Computed values

At the r2SCAN+D3(BJ) level, Al6Se5S (P3m1) (-1.5% biaxial strain in the (0001) plane) shows a directionally averaged hole effective mass (harmonic mean) of 0.543 mₑ, an E_strained − E_unstrained of 4.555 meV per atom and a mean in-plane stress (negative in compression) of -2.019 GPa. At the rSCAN level, tetragonal Hf3O10Sr4 (I4/mmm) (P = 5 GPa) shows a directionally averaged hole effective mass (harmonic mean) of 1.347 mₑ. At the r2SCAN+rVV10 level, monoclinic C5H5NO3S (P21/c) (P = 4 GPa) (remark: doubtful) shows a directionally averaged hole effective mass (harmonic mean) of 5.494 mₑ. At the DFT (PBEsol) level, tetragonal CaIn2Te4 (I422) (ε_biax = -4.5% in the (001) plane) shows a directionally averaged hole effective mass (harmonic mean) of 0.360 mₑ, an E_strained − E_unstrained of 27.69 meV per atom and a mean in-plane stress (negative in compression) of -3.180 GPa. According to LAK, cubic GaLiPtZr (F-43m) has a directionally averaged hole effective mass (harmonic mean) of 0.663 mₑ. According to GLLB-SC, MgScAlTe4 (I-4) (-0.5% uniaxial strain along [110]) (remark: doubtful) has a directionally averaged hole effective mass (harmonic mean) of 1.027 mₑ. At the DFT (r2SCAN) level, orthorhombic CaPb2Te3 (Immm) shows a directionally averaged hole effective mass (harmonic mean) of 0.183 mₑ. According to DFT (r2SCAN), tetragonal AsB (P42/mnm) has a directionally averaged hole effective mass (harmonic mean) of 0.292 mₑ. At the DFT (PBEsol) level, tetragonal ordered Hg0.2Zn0.8S (I-4) shows a directionally averaged hole effective mass (harmonic mean) of 0.310 mₑ, an arithmetic mean of the Voigt and Reuss shear moduli of 30.03 GPa, a VRH Young's modulus of 79.46 GPa, an elastic tensor component C11 of 107.1 GPa and an elastic tensor component C12 of 53.94 GPa. At the WC level, monoclinic AgAlSTe (Cc) shows a directionally averaged hole effective mass (harmonic mean) of 0.344 mₑ, an arithmetic mean of the Voigt and Reuss shear moduli of 17.60 GPa, a VRH Young's modulus of 48.04 GPa, a maximum phonon frequency at Γ (simulation cell) of 423.5 1/cm, a Hill-averaged Poisson ratio of 0.365 and a longitudinal sound speed in the polycrystalline material of 4.114 km/s. According to GFN1-xTB (tight binding), 3R-MoSe2 (R3m) (remark: doubtful: it relaxed to a cell whose proportions differ from the given one's by over 8%) has a directionally averaged hole effective mass (harmonic mean) of 1.317 mₑ. In the lab, MoSe2 (phase not stated) shows a hole mass of 0.67 m_e (monolayer, spin-resolved, lighter of two spin-split valence bands). According to TASK, In2S2Se (I41md) (remark: doubtful) has a directionally averaged hole effective mass (harmonic mean) of 1.210 mₑ.